## lead tin sulfide (Pb6SnS7) [R-3, rhombohedral]
DFT-PBE results
volume of the conventional unit cell (hexagonal axes): 1145 Å³
number of formula units Z: 3

## Mn17Fe12 [I-43m]
DFT-r2SCAN results
volume of the conventional unit cell: 761.5 Å³
number of atoms in the cell: 58
volume per atom: 13.13 Å³